Simulation summary

Ni3Cu (Pm-3m), at 300 K
functional: r2SCAN meta-GGA
cubic-to-harmonic force ratio in percent at classical thermal displacements: 16
percentage contribution of four-phonon processes to the scattering of heat-carrying phonons: 14
percent of lattice heat conduction due to interband phonon tunneling: 1

Ca2AlGeP (P21/m), at 600 K
functional: r2SCAN meta-GGA
cubic-to-harmonic force ratio in percent at classical thermal displacements: 28
percentage contribution of four-phonon processes to the scattering of heat-carrying phonons: 25
percent of lattice heat conduction due to interband phonon tunneling: 25